First-principles data

crystal; symmetry; case; method; remark; result
ZrGeTe3Se; Cmc2_1; p-type carriers; HSE06 + SOC; -; "maximum power factor per unit relaxation time (PF/τ) at 300 K 2.7 ×10¹⁰ W/(m K² s); maximum power factor per unit relaxation time (PF/τ) at 600 K 8.5 ×10¹⁰ W/(m K² s); maximum power factor per unit relaxation time (PF/τ) at 900 K 16 ×10¹⁰ W/(m K² s)"
Al2BaP2; P2_1/c; -; r2SCAN; -; "V_zz at the Ba nucleus -3.91 ×10²¹ V/m²; quadrupole asymmetry parameter for barium 0.73; Ba NQCC (absolute value) 22.3 MHz; highest ν_NQR(Ba) 12.1 MHz"
Sr8Hf7WN16; C2/m; (100) surface; r2SCAN; -; γ_surf 0.80 J m⁻²
Pd9Au2In; P4/mmm; -; r2SCAN; -; "V_zz at the In nucleus -1.60 ×10²¹ V/m²; quadrupole asymmetry parameter for indium 0.00; In NQCC (absolute value) 29.9 MHz; highest ν_NQR(In) 4.98 MHz"
Ir2RhHf4; R-3m; -; r2SCAN; -; "bare intraband plasma frequency ħω_p 4.33 eV; smallest principal Drude plasma energy ħω_p 4.26 eV; first (lowest) plasmon energy 13.17 eV; quasi-static Q_LSPR (−ε_1/ε_2) at 633 nm 0.01; fraction of incident sunlight absorbed by an opaque specimen 48 %; visible light transmittance of a 10 nm film 32 %"
half-Heusler RhHfSb; F-43m; -; r2SCAN; signs depend on the cell's orientation; optical-phonon contribution to the Pockels tensor element r41 -1.25 pm/V
BeCdS2; I-42d; S antisite on the Cd site, in the growth that favours it most; r2SCAN with HSE06 band edges; -; defect formation enthalpy with the Fermi energy at midgap 1.85 eV
AlNiRuNb; I-4m2; -; HSE06; -; calculated band-gap energy 0.00 eV
YLiSe2; R-3m; -; r2SCAN; -; "pressure coefficient of the band gap dE_g/dP -95.7 meV/GPa; calculated ∂E_g/∂(ln V) 4.13 eV; calculated hydrostatic deformation potential of the lowest direct gap (dE/d ln V) 1.98 eV; hydrostatic bulk modulus 43.2 GPa"
PdHf5Sb3; P6_3/mcm; -; r2SCAN; -; "V_zz at the Pd nucleus -0.07 ×10²¹ V/m²; quadrupole asymmetry parameter for palladium 0.00; Pd NQCC (absolute value) 1.19 MHz; highest ν_NQR(Pd) 0.357 MHz; V_zz at the Sb nucleus -1.79 ×10²¹ V/m²; quadrupole asymmetry parameter for antimony 0.46"
zeta′-GaAg2(11-20) surface; -; terminated by Ag over 2 Ag; r2SCAN; -; vacuum work function 4.28 eV
In4ZnAg3Sr2; P-4m2; -; r2SCAN; -; "Ag 4d orbital occupancy per atom 9.8; occupied Ag 4d band center relative to the Fermi level -5.14 eV; Zn 3d orbital occupancy per atom 10; occupied Zn 3d band center relative to the Fermi level -7.42 eV; In 5s orbital occupancy per atom 1.5; occupied In 5s band center relative to the Fermi level -5.51 eV"
wurtzite MgTe; -; Ni substitutional on Mg, in the growth that favours it most; r2SCAN+rVV10 with HSE06 band edges; -; defect formation enthalpy with the Fermi energy at midgap 1.05 eV
Ti2ZrPb3O9; Pmm2; p-type carriers; HSE06 + SOC; -; "Seebeck coefficient (1e+18 cm⁻³ doping, 300 K) 484 μV K⁻¹; Seebeck coefficient (1e+19 cm⁻³ doping, 300 K) 289 μV K⁻¹; Seebeck coefficient (1e+20 cm⁻³ doping, 300 K) 118 μV K⁻¹; Seebeck coefficient (1e+21 cm⁻³ doping, 300 K) 29 μV K⁻¹"
AuEu2Ge3; Fmmm; -; r2SCAN; -; "ε_2 at 0.5 eV excluding the intraband (Drude) term 36; ε_2 at 0.75 eV excluding the intraband (Drude) term 26; ε_2 at 1 eV excluding the intraband (Drude) term 25; ε_2 at 1.25 eV excluding the intraband (Drude) term 19; ε_2 at 1.5 eV excluding the intraband (Drude) term 15; ε_2 at 2 eV excluding the intraband (Drude) term 18"
half-Heusler NbRuSb; F-43m; -; r2SCAN; without LO-TO splitting; ω_max(Γ) 229 cm^-1